1. PbS₃ in P2₁/m, (1 0 0) facet, outermost layer Pb, subsurface S: r2SCAN+rVV10 azimuthally averaged tensile surface stress 0.0 N/m
2. D03-ordered Fe₃Co, (1 1 0) facet, outermost layer Fe₃Co, subsurface Fe₃Co: r2SCAN azimuthally averaged tensile surface stress 2.0 N/m
3. LaNiRuSi₂ in I4̄m2, (0 0 1) facet, outermost layer half a plane of La, subsurface Si: r2SCAN azimuthally averaged tensile surface stress 1.1 N/m
4. CsNdO₂ in P6₃/mmc, (0001) facet, outermost layer half a plane of Cs, subsurface O: r2SCAN azimuthally averaged tensile surface stress 0.6 N/m
5. Bi4Te5Se in C2/m, (100) surface, ending in half a plane of TeSe over Bi: r2SCAN+rVV10 azimuthally averaged tensile surface stress 0.0 N/m
6. LiInNb3Cl9 in P-1, (100) surface, ending in Li over In: r2SCAN azimuthally averaged tensile surface stress 0.1 N/m
7. ZnScInSe₃ in Cmcm, (0 1 1) facet, outermost layer Zn, subsurface 2 Se: r2SCAN+rVV10 azimuthally averaged tensile surface stress 0.1 N/m
8. silver metagermanate in P2₁2₁2₁, (0 1 0) facet, outermost layer Ag, subsurface O and AgGe: r2SCAN azimuthally averaged tensile surface stress -0.2 N/m